Calculated properties

MgRu2Ge in Fm-3m by r2SCAN meta-GGA → energy above the ground-state hull 115 meV atom⁻¹, energy of cohesion 4.71 eV/atom, DOS at the Fermi level 0.86 per eV per atom, band value of the electronic specific heat coefficient 8.12 mJ/(mol K²), ρ_calc 8.98 g/cm^3
MgZn2-type KPb2 by r2SCAN meta-GGA → energy above the ground-state hull 13 meV atom⁻¹, energy of cohesion 2.43 eV/atom, DOS at the Fermi level 0.39 per eV per atom, band value of the electronic specific heat coefficient 2.73 mJ/(mol K²), ρ_calc 7.12 g/cm^3, DFT+SOC formation energy -0.307 eV/atom
Sc2Rh3Ga2 in C2/m by r2SCAN meta-GGA → energy above the ground-state hull 94 meV atom⁻¹, energy of cohesion 5.20 eV/atom, DOS at the Fermi level 0.38 per eV per atom, band value of the electronic specific heat coefficient 6.23 mJ/(mol K²), ρ_calc 7.95 g/cm^3
SrPt5Au7 in Imm2 by r2SCAN meta-GGA → energy above the ground-state hull 39 meV atom⁻¹, energy of cohesion 4.40 eV/atom, DOS at the Fermi level 0.45 per eV per atom, band value of the electronic specific heat coefficient 13.8 mJ/(mol K²), ρ_calc 17.01 g/cm^3, DFT+SOC formation energy -0.230 eV/atom
CeYbS3 in Cmcm by r2SCAN meta-GGA → energy above the ground-state hull 0.0 meV atom⁻¹, energy of cohesion 5.25 eV/atom, DOS at the Fermi level 1.59 per eV per atom, band value of the electronic specific heat coefficient 18.75 mJ/(mol K²), ρ_calc 5.83 g/cm^3
YSc3Al8 in R3m by r2SCAN meta-GGA → energy above the ground-state hull 7 meV atom⁻¹, energy of cohesion 4.28 eV/atom, DOS at the Fermi level 0.57 per eV per atom, band value of the electronic specific heat coefficient 16.1 mJ/(mol K²), ρ_calc 3.28 g/cm^3
Zr4AuSnC2 in P-6m2 by r2SCAN meta-GGA → energy above the ground-state hull 44 meV atom⁻¹, energy of cohesion 6.41 eV/atom, DOS at the Fermi level 0.56 per eV per atom, band value of the electronic specific heat coefficient 10.64 mJ/(mol K²), ρ_calc 8.33 g/cm^3, DFT+SOC formation energy -0.830 eV/atom
LaPt in Cmcm by r2SCAN meta-GGA → energy above the ground-state hull 0.0 meV atom⁻¹, energy of cohesion 6.08 eV/atom, DOS at the Fermi level 0.74 per eV per atom, band value of the electronic specific heat coefficient 3.50 mJ/(mol K²), ρ_calc 10.96 g/cm^3, DFT+SOC formation energy -1.235 eV/atom; vs experiment: Sommerfeld coefficient 6 mJ/(mol K²), formation enthalpy -199 kJ/mol (298 K, high temperature calorimetry)